Simulation summary

Within HSE06+D3, orthorhombic B$_{15}$PN$_{16}$ (space group Cmc2$_{1}$) is found to have a D$_{calc}$ of 2.38 g/cm³.

tetragonal Al$_{4}$Ga$_{2}$CuLa (space group P4/mmm) was studied in DFT-r2SCAN, where its electrical resistivity at 300 K equals 21.7 μΩ-cm.